Simulation summary

Mn3Cu3GeAs2 (P-62m)
functional: r2SCAN meta-GGA
magnetization M: 0.00 μ_B/atom

WCoB (Pnma)
functional: DFT (PBEsol)
magnetization M: 0.00 μ_B/atom

K3YCl6 (Fm-3m)
functional: r2SCAN0
magnetization M: 0.00 μ_B/atom

MnNiGaSb (P3m1)
functional: r2SCAN+rVV10
magnetization M: 0.00 μ_B/atom

Zr6CoIn2 (P-62m)
functional: r2SCAN meta-GGA
magnetization M: 0.18 μ_B/atom

Na6OS2 (R-3)
functional: r2SCAN meta-GGA
magnetization M: 0.00 μ_B/atom

CuCrSe2 (R3m)
functional: r2SCAN meta-GGA
magnetization M: 0.00 μ_B/atom

NbI2Cl (C2/m)
functional: r2SCAN+rVV10
magnetization M: 0.00 μ_B/atom